crystal & space group & case & method & remark & result \\
\hline
V$_{12}$NiAl$_{3}$ & Pmmm & - & r2SCAN meta-GGA & - & Bader partial charge averaged over V sites 0.22 e; Bader partial charge averaged over Ni sites -1.48 e; Bader partial charge averaged over Al sites -0.38 e \\
Cs2AgPdO4 & Amm2 & - & r2SCAN meta-GGA & - & Bader volume averaged over Cs sites 36.9 Å3; Bader volume averaged over Ag sites 19.2 Å3; Bader volume averaged over Pd sites 20.9 Å3; Bader volume averaged over O sites 16.3 Å3 \\
ordered Pb$_{2}$ZnSe$_{1.5}$Te$_{1.5}$ & C2/m & at 1.5 GPa & r2SCAN meta-GGA & - & length of lattice vector a 18.54 Å; lattice parameter b 4.242 Å; unit cell dimension c 8.846 Å; crystal density 7.710 g/cc; mean nearest-neighbor separation 2.868 Å; shortest center-to-vertex distance in the Pb coordination polyhedron 2.977 Å \\
Zr$_{3}$Pd$_{2}$Zn$_{7}$ & R-3m & - & r2SCAN meta-GGA & - & Zr 4d PDOS at E$_{F}$ (states/eV/Zr atom) 1.24; Pd 4d PDOS at E$_{F}$ (states/eV/Pd atom) 0.22; Zn 3d PDOS at E$_{F}$ (states/eV/Zn atom) 0.015 \\
BaPdGe$_{3}$ & I4mm & -3% uniaxial strain along [110] & SevenNet-l3i5 (machine-learned potential) & - & mean atomic volume 22.4 Å³ per atom \\
LaFe2Al & R3m & - & r2SCAN meta-GGA & - & ΔE$_{f}$ -0.02 eV atom⁻¹ \\
YMg$_{5}$Ag$_{2}$ & Immm & - & r2SCAN meta-GGA & - & Re(ε) at 633 nm -13; imaginary dielectric function ε$_{2}$(633 nm) 18 \\
F & P6$_{3}$/m & at 4 GPa & rVV10 & doubtful: two programs disagree under rVV10 & mean atomic volume 12.3 Å³ per atom \\